Simulation summary

In₈As₇NS₃₂ (space group P-4, No. 81) was studied in r2SCAN+rVV10, where its total spin moment equals 0.00 μB per formula unit.
RuK₂Cl₄Br₂ (space group I4/mmm, No. 139) was studied in DFT-LDA (remark: another spin order may be lower), where its net magnetic moment equals 2.02 μB/formula unit.
ZnSi₇AsP (space group R3m, No. 160) was studied in r2SCAN+rVV10, where its net magnetic moment equals 0.00 μB per formula unit.
Within r2SCAN+U, MnP3O9 (space group P212121) is found to have a magnetic moment of 0.00 μB/formula unit.
IrSb₂O₅ (space group Cc, No. 9) was studied in r2SCAN+rVV10, where its total spin moment equals 0.00 μB/formula unit.
Within r2SCAN+rVV10, U₂LiRbSe₄ (space group Cmcm, No. 63) is found to have a net moment per formula unit of 6.0 μB.
Within r2SCAN+rVV10, CuMn₃Y₂ (space group P6₃/mmc, No. 194) is found to have a net moment per formula unit of 3.43 μB.
Within r2SCAN+rVV10, In₂SCl₄ (space group P-1, No. 2) is found to have a magnetic moment of 0.00 μB per formula unit.